OsBr5Cl (P-1) was studied in r2SCAN+rVV10, where its in-plane electron effective mass equals 1.9 m_0, its electron DOS effective mass equals 4.5 m_0, its effective density of states in the conduction band at room temperature equals 2.4e+20 cm⁻³, its gap to the next-higher conduction band in the same spin channel equals 0.17 eV, its effective hole mass equals 0.79 m_0 and its in-plane hole effective mass m*h,∥ equals 0.53 m_0.
two-layer pseudowollastonite (CaSiO3) (C2/c) (-1.2% uniaxial strain along [001]) was studied in r²SCAN, where its min. optical phonon freq. at Γ (imag. as negative) equals 73.96 cm-1, its ε∞ (isotropic average) equals 2.717 and its orientationally averaged refractive index in the long-wavelength limit equals 1.648. In the lab, unstrained CaSiO3 (α, pseudowollastonite, C2/c) shows a refractive index of 1.615.
tetragonal La₂Ni₄Sb₃P (P4̄m2, no. 115) was studied in r²SCAN, where its density of states at the Fermi level with spin-orbit coupling equals 0.38 per eV per atom.
Within r2SCAN, harmonic, hexagonal Hf₂SnP (hafnium tin phosphide) (P6₃/mmc, no. 194) is found to have a lowest zone-center optical phonon frequency from r2SCAN (imaginary modes shown as negative) of 61 cm-1, a max. phonon frequency at q = 0 (r2SCAN, without NAC) of 382 cm-1, a softest cell-doubling zone-boundary phonon in r2SCAN (imaginary frequencies given as negative) of 36 cm-1, a softest unstable phonon frequency calculated with the r2SCAN functional (negative, or 0 if there is none) of 0 cm-1, an ω_max (r2SCAN) of 402 cm-1 and a mode-averaged phonon frequency ω_avg from the r2SCAN meta-GGA of 176 cm-1.
NaLiGeF6 (P312) was studied in r²SCAN (remark: without LO-TO splitting), where its highest optical phonon frequency at Γ equals 616 cm-1.
β-PbO (Pbcm) was studied in an optimally tuned hybrid (PBE-based), where its tuned short-range exact-exchange admixture equals 16.8 % and its spatial spread of the Wannier orbital on which the hybrid functional is tuned equals 2.97 Å².
Within r2SCAN+D3(BJ), trigonal V₂Sn₃Se₁₀ (vanadium tin selenide) (P3̄m1, no. 164) (pressurized to 8 GPa) is found to have a calculated Eg of 0.0 eV.
rhombohedral Li₃AuF₆ (lithium gold fluoride) (R3, no. 146) was studied in HSE06 (remark: doubtful: a missing or small moment may come from starting with too little spin, or none), where its calculated Eg equals 0.0 eV.
Within r2SCAN+rVV10, sodalite-type tetracalcium trialuminate (100) with a cubic xenon(100) overlayer is found to have a work per unit area to separate the interface into two free surfaces of 0.151 J/m2, a shortest interfacial contact distance of 3.40 Å and an interface dipole potential step ΔV of -0.224 eV.
tetragonal Ti₅Nb₂O₁₄ (titanium niobium oxide) (P4₂/mnm, no. 136) was studied in r²SCAN, where its shear modulus equals 107 GPa and its elastic modulus (E) equals 276 GPa.
tetragonal Sc-V-Au compound ScVAu₄ (P4/mmm, no. 123) was studied in r²SCAN, where its n(Sc 3d) per atom summed over filled states equals 1.9, its mean energy of the filled scandium 3d states measured from the Fermi level equals -2.83 eV, its n(V 3d) per atom summed over filled states equals 3.9, its mean energy of the filled vanadium 3d states measured from the Fermi level equals -1.44 eV, its n(Au 5d) per atom summed over filled states equals 9.6 and its mean energy of the filled gold 5d states measured from the Fermi level equals -4.96 eV.
Within r²SCAN, cubic Ag₃Mg₄F₁₂ (silver magnesium fluoride) (Im3̄, no. 204) is found to have an average volume per atom of 12 Å3/atom.
Hole carriers in monoclinic AgScV₂O₇ (silver scandium vanadium oxide) (C2, no. 5) was studied in r2SCAN with spin–orbit coupling, where its peak thermoelectric power factor per relaxation time at room temperature equals 6.1 ×10¹⁰ W/(m K² s), its peak thermoelectric power factor per relaxation time at 600 K equals 8.2 ×10¹⁰ W/(m K² s) and its peak thermoelectric power factor per relaxation time at 900 K equals 7.0 ×10¹⁰ W/(m K² s).
Within PBEsol, tetragonal Li₂Be₂PSb (P4mm, no. 99) (at the lattice parameters of Li₂Be₂PAs) is found to have a min. optical phonon freq. at Γ (imag. as negative) of 104.3 cm-1.
glassy (MgO)₀.₅₁₅(Al₂O₃)₀.₁₇(SiO₂)₀.₃₁₆ was studied in HSE06 (remark: a learned potential made the glass), where its calculated band gap Eg including band-tail states equals 5.242 eV.
hexagonal K₅Pu₃O₁₂ (potassium plutonium oxide) (P6̄2m, no. 189) was studied in r2SCAN+U, where its E_form equals -2.4 eV per atom.